At the r²SCAN level, intermetallic La₂Mg₃Rh₂ (space group C2/m) shows an interband ε2 (3 eV) of 13 and an interband ε2 (5 eV) of 5.7.
According to r²SCAN, intermetallic SrCu₂Ga₃ (space group P6/mmm) has a volume of 17.5 Å³ per atom.
At the r²SCAN level, CaVSiO₄ (space group Pnma) shows a bulk modulus of 117 GPa.
According to r²SCAN, Ta3GeB (space group Cmcm) has a field gradient Vzz (Ge) of -2.41 ×10²¹ V/m², a field gradient's asymmetry (Ge) of 0.47, a quadrupole coupling size (Ge) of 11.4 MHz, a highest NQR line (Ge) of 1.87 MHz, a field gradient Vzz (B) of -0.34 ×10²¹ V/m² and a field gradient's asymmetry (B) of 0.12.
According to r2SCAN+U, CuTiO₃ (copper titanium oxide) (space group Cc) has a computed least direct gap of 1.81 eV.
At the r²SCAN level, intermetallic HfAg₃Zn₁₂ (space group P4/mmm) shows a resistivity times mean free path along worst axis of 34.4 ×10⁻¹⁶ Ω m².
At the r2SCAN+rVV10 level, BaP₁₅ (barium phosphide) (space group P-1) (at 600 K) (remark: metallic, and in good metals electrons carry most of the heat; the lattice part leaves out scattering by electrons, so may be too high) shows a lattice thermal conductivity (a) of 1.2 W/(m K), a lattice thermal conductivity (b) of 2.0 W/(m K) and a lattice thermal conductivity (c) of 0.76 W/(m K).
According to r2SCAN+rVV10, Ba2CaAl2Sb4 (space group C2/m) has a formation energy of -0.91 eV per atom.
At the r²SCAN level, the dilute limit of Te doping in MoN (molybdenum nitride) (space group P6₃/mmc) (remark: it replaces Mo) shows a heat of solution at saturation of 6.42 eV and a change of volume of 9.6 Å³ per solute atom.
At the r²SCAN level, intermetallic Y₃Ni₄ (space group Cmcm) shows an absorption of a small sphere in water (400 to 700 nm) of 16 μm²/μm³ and an absorption of a small sphere in water (700 to 1350 nm) of 4.5 μm²/μm³.
According to r²SCAN, orthorhombic perovskite CaVO₃ has a net magnetic moment of 0.20 μB per atom.
At the r²SCAN level, CsBe₂PuF₈ (cesium beryllium plutonium fluoride) (space group R32) shows an electron density of states mass of 47 m_e, an effective density of conduction states at 300 K of 8e+21 per cm³, a distance to the next conduction band of its spin of 0.00 eV, a distance to the conduction bottom of the other spin of 1.58 eV, a hole density of states mass of 31 m_e and an effective density of valence states at 300 K of 4.3e+21 per cm³.
According to r2SCAN+rVV10, without spin-orbit coupling, over all directions, NaAgGaAlO4 (space group Pc) has a mean electron effective mass of 0.39 electron masses.
At the r2SCAN+rVV10 level, Tl₂UPu₂S₆ (thallium uranium plutonium sulfide) (space group C2/m) shows a mean Bader charge (Tl) of 0.62 e, a mean Bader charge (U) of 2.10 e, a mean Bader charge (Pu) of 1.81 e and a mean Bader charge (S) of -1.16 e.
According to r2SCAN+rVV10, Dy₅C₂Br₉ (space group P2₁/c) has an electrons per atom (filled shells, Dy 5d) of 1.9, an electrons per atom (filled shells, C 2p) of 3.2, an electrons per atom (filled shells, Br 4p) of 5.3 and a band centre from the valence band top (filled shells, Br 4p) of -3.70 eV.
At the WC level, Sr2Cu3AgTe4 (space group C222) shows a hole mass (harmonic mean over directions) of 0.459 m_e.